First-principles data

monoclinic Cu6Sn5 by vdW-DF3-opt2 → volume of the conventional unit cell (44 atoms) 790.7 Å³, volume per atom 17.97 Å³